| Formula | Symmetry | Case | Functional | Result |
|---|---|---|---|---|
| rhombohedral InAl$_{3}$Sb$_{2}$As$_{2}$ | R3m, rhombohedral | -2.25% equibiaxial strain in (0001), other strain components zero | MACE-MPA-0 (machine-learned potential) | elastic strain energy 11.23 meV/atom; average in-plane stress (tensile positive) -3.049 GPa |
| Ca2Eu2As2O | I4/mmm | 1 + 1 superlattice | PBEsol+U | magnetic moment per atom 2.00 μB per atom |
| rhombohedral PdPt$_{2}$Si$_{4}$ | R-3m, rhombohedral | in the PdNi$_{2}$Si$_{4}$ lattice | mBEEF | density of states within about 0.2 eV of the Fermi energy 0.252 states/eV per atom |
| tetragonal Sr$_{2}$Pd$_{3}$AuSn$_{4}$ | P-4m2, tetragonal | recoil-free γ-ray resonance absorption by tin-119 | DFT (r2SCAN) | average isomer shift relative to CaSnO$_{3}$ or SnO$_{2}$ 1.87 mm/s |